Simulation summary

formula & space group & theory & result \\
\hline
VCo2Pt & P4/mmm & r²SCAN & minimum cobalt–platinum bond distance d_min 2.60 Å; minimum vanadium–cobalt bond distance d_min 2.60 Å \\
Ca3Ag2Si4 & C2/m & r²SCAN & shortest Si–Si distance 2.28 Å; minimum silver–silicon bond distance d_min 2.45 Å; minimum calcium–silicon bond distance d_min 3.17 Å \\
Pd8GeSb2 & Immm & r²SCAN & minimum palladium–germanium bond distance d_min 2.52 Å; minimum palladium–antimony bond distance d_min 2.63 Å \\
SrCu5Ga7 & Imm2 & r²SCAN & minimum copper–gallium bond distance d_min 2.51 Å; shortest Cu–Cu distance 2.56 Å; shortest Ga–Ga distance 2.60 Å; minimum strontium–gallium bond distance d_min 3.03 Å \\
Th(HPO3)2 & P-3m1 & r2SCAN+rVV10 & minimum hydrogen–phosphorus bond distance d_min 1.40 Å; minimum phosphorus–oxygen bond distance d_min 1.53 Å; minimum thorium–oxygen bond distance d_min 2.30 Å \\
ScRh4ZnGa2 & P4/mmm & r²SCAN & minimum rhodium–gallium bond distance d_min 2.60 Å; minimum rhodium–zinc bond distance d_min 2.60 Å; minimum scandium–rhodium bond distance d_min 2.67 Å \\
YZr2 & Cmcm & r²SCAN & shortest Zr–Zr distance 3.19 Å; minimum yttrium–zirconium bond distance d_min 3.31 Å \\
Sc3Zn2Ga4 & C2/m & r²SCAN & minimum zinc–gallium bond distance d_min 2.45 Å; minimum scandium–zinc bond distance d_min 2.94 Å; minimum scandium–gallium bond distance d_min 2.95 Å \\
Mn3PdS6 & R-3 & r²SCAN & minimum manganese–sulfur bond distance d_min 2.38 Å; minimum palladium–sulfur bond distance d_min 2.51 Å \\
Fr2PuO3 & Cmc21 & r2SCAN+rVV10 & minimum plutonium–oxygen bond distance d_min 2.03 Å; minimum francium–oxygen bond distance d_min 3.03 Å \\
C2H12F4N2O2V & P21 & r2SCAN+U+rVV10 & minimum hydrogen–oxygen bond distance d_min 0.98 Å; minimum nitrogen–hydrogen bond distance d_min 1.03 Å; minimum hydrogen–carbon bond distance d_min 1.09 Å; minimum vanadium–oxygen bond distance d_min 1.63 Å; minimum hydrogen–fluorine bond distance d_min 1.64 Å \\
Ti2TaV2B6 & Cmmm & r²SCAN & shortest B–B distance 1.78 Å; minimum vanadium–boron bond distance d_min 2.29 Å; minimum titanium–boron bond distance d_min 2.30 Å; minimum tantalum–boron bond distance d_min 2.38 Å \\